[r2SCAN+rVV10 shifted to the HSE06 gap] Rb5H4Cl (space group Immm): refractive index n along [100] at λ = 589 nm = 1.63, refractive index along the b axis at 589 nm = 1.64, refractive index at 589 nm for light polarized along c = 1.63
[r2SCAN+rVV10 shifted to the HSE06 gap] RbBrCl6 (space group C2/m): refractive index along the b axis at 589 nm = 1.92, refractive index at 589 nm for light polarized along c = 1.94, RI (589 nm, ⊥ bc plane) = 2.30
[r2SCAN shifted to the HSE06 gap] Ca2PbF8 (space group C2/m): refractive index along the b axis at 589 nm = 1.51, refractive index at 589 nm nearly normal to the ab plane = 1.53, n(589 nm) at 4° from the a axis = 1.56
[r2SCAN+rVV10 shifted to the HSE06 gap] C12H12N2O4 (space group Cc): refractive index n along [100] at λ = 589 nm = 1.62, refractive index at 589 nm normal to the ab plane = 1.80, refractive index along the b axis at 589 nm = 1.95
[r2SCAN shifted to the HSE06 gap] La2AuAs2O (space group C2/m): refractive index at 589 nm nearly parallel to a* = 3.57, refractive index along the b axis at 589 nm = 4.06, n(589 nm) at 9° from c = 4.26
[r2SCAN+U shifted to the HSE06 gap] Co2MnPaO6 (space group P1): 589 nm refractive index along an indicatrix axis inclined at 33° to b = 2.16, n(589 nm) at 19° from c = 2.31, n(589 nm) at 53° from the a axis = 2.35
[r2SCAN+U+rVV10 shifted to the HSE06 gap] Fe2(C2O4)(HPO4)2·4H2O (space group P2_1/c): refractive index at 589 nm nearly normal to the ab plane = 1.69, refractive index along the b axis at 589 nm = 1.71, n(589 nm) at 6° from the a axis = 1.71
[r2SCAN shifted to the HSE06 gap] SrTi2O5 (space group C2): n(589 nm) at 26° from the a axis = 2.17, n(589 nm) at 13° from c = 2.19, refractive index along the b axis at 589 nm = 2.21
[r2SCAN shifted to the HSE06 gap] Na2AgAlP2 (space group Ibam): refractive index n along [100] at λ = 589 nm = 3.23, refractive index along the b axis at 589 nm = 3.03, refractive index at 589 nm for light polarized along c = 3.41
[r2SCAN+rVV10 shifted to the HSE06 gap] CdBeTe2 (space group Pmc2_1): refractive index n along [100] at λ = 589 nm = 2.84, refractive index along the b axis at 589 nm = 2.92, refractive index at 589 nm for light polarized along c = 2.92
[r2SCAN+rVV10 shifted to the HSE06 gap] Sc2IBr2 (space group C2/m): n(589 nm) at 40° from c = 1.73, n(589 nm) at 20° from the a axis = 1.87, refractive index along the b axis at 589 nm = 2.09
[r2SCAN+U shifted to the HSE06 gap] Sr2TmWO6 (space group C2/m): n(589 nm) at 11° from the a axis = 2.16, 589 nm refractive index along an indicatrix axis inclined at 18° to b = 2.20, n(589 nm) at 32° from c = 2.22
[r2SCAN+rVV10 shifted to the HSE06 gap] LiCe2I6 (space group P-1): 589 nm refractive index along an indicatrix axis inclined at 9° to b = 1.84, n(589 nm) at 23° from the a axis = 2.02, refractive index at 589 nm nearly normal to the ab plane = 2.12
[r2SCAN shifted to the HSE06 gap] MgSbAsO6 (space group P-31c): refractive index perpendicular to the c axis at 589 nm = 1.90, refractive index at 589 nm for light polarized along c = 1.81
[r2SCAN shifted to the HSE06 gap+SOC] Yb(BH4)2 (space group Fddd): refractive index n along [100] at λ = 589 nm = 1.98, refractive index along the b axis at 589 nm = 2.13, refractive index at 589 nm for light polarized along c = 1.99
[r2SCAN+U shifted to the HSE06 gap] Mg2Nb2VO8 (space group C2/c): n(589 nm) at 38° from c = 2.54, refractive index along the b axis at 589 nm = 2.77, n(589 nm) at 39° from the a axis = 2.80
[r2SCAN+rVV10 shifted to the HSE06 gap] K2NpO2Cl4 (space group C2/m): n(589 nm) at 33° from c = 1.74, n(589 nm) at 24° from the a axis = 1.76, refractive index along the b axis at 589 nm = 1.80
[r2SCAN+rVV10 shifted to the HSE06 gap] Sr3GeO (space group Imma): refractive index n along [100] at λ = 589 nm = 3.38, refractive index along the b axis at 589 nm = 3.45, refractive index at 589 nm for light polarized along c = 3.43
[r2SCAN+rVV10 shifted to the HSE06 gap] CsRbAgCl3 (space group P21/m): n(589 nm) at 32° from the a axis = 1.63, n(589 nm) at 21° from c = 1.64, refractive index along the b axis at 589 nm = 1.65
[r2SCAN+rVV10 shifted to the HSE06 gap] NaBaGaSe3 (space group Pnma): refractive index n along [100] at λ = 589 nm = 2.43, refractive index along the b axis at 589 nm = 2.35, refractive index at 589 nm for light polarized along c = 2.45
[r2SCAN shifted to the HSE06 gap] BaZnBe2O4 (space group P-62c): refractive index perpendicular to the c axis at 589 nm = 1.86, refractive index at 589 nm for light polarized along c = 1.82
[r2SCAN shifted to the HSE06 gap] monoclinic Cd3TeO6: n(589 nm) at 55° from c = 2.09, n(589 nm) at 20° from the a axis = 2.09, refractive index along the b axis at 589 nm = 2.10
[r2SCAN+rVV10 shifted to the HSE06 gap] Ba3V4S13 (space group C2/c): n(589 nm) at 53° from the a axis = 3.10, n(589 nm) at 27° from c = 3.27, refractive index along the b axis at 589 nm = 3.38
[r2SCAN shifted to the HSE06 gap] Sr2CuCrO3S (space group P4/nmm): refractive index perpendicular to the c axis at 589 nm = 2.31, refractive index at 589 nm for light polarized along c = 2.33
[r2SCAN shifted to the HSE06 gap] KSrCuH4 (space group P21/m): refractive index at 589 nm nearly normal to the ab plane = 1.91, refractive index along the b axis at 589 nm = 1.95, n(589 nm) at 5° from the a axis = 1.97
[r2SCAN+rVV10 shifted to the HSE06 gap] Ga6GeTe10 (space group C2): n(589 nm) at 39° from the a axis = 3.71, n(589 nm) at 39° from c = 3.79, refractive index along the b axis at 589 nm = 3.81
[r2SCAN shifted to the HSE06 gap] Rb3Y2InO6 (space group C2/m): refractive index at 589 nm normal to the ab plane = 1.84, refractive index n along [100] at λ = 589 nm = 1.91, refractive index along the b axis at 589 nm = 1.91
[r2SCAN+rVV10 shifted to the HSE06 gap] Rb2NaTlP2 (space group Ibam): refractive index n along [100] at λ = 589 nm = 3.34, refractive index along the b axis at 589 nm = 3.18, refractive index at 589 nm for light polarized along c = 3.60
[r2SCAN+rVV10 shifted to the HSE06 gap] Na4Ho3YSe8 (space group R-3m): refractive index perpendicular to the c axis at 589 nm = 2.57, refractive index at 589 nm for light polarized along c = 2.40
[r2SCAN shifted to the HSE06 gap] Na2AmO2(BO3) (space group Cmcm): refractive index n along [100] at λ = 589 nm = 2.04, refractive index along the b axis at 589 nm = 1.86, refractive index at 589 nm for light polarized along c = 1.79
[r2SCAN shifted to the HSE06 gap] Sr2La3PaN6 (space group C2/m): n(589 nm) at 18° from c = 2.93, refractive index along the b axis at 589 nm = 3.07, n(589 nm) at 38° from the a axis = 3.28
[r2SCAN+rVV10 shifted to the HSE06 gap] InGaTe3 (space group P21/c): n(589 nm) at 13° from the a axis = 3.70, refractive index along the b axis at 589 nm = 3.65, n(589 nm) at 20° from c = 3.95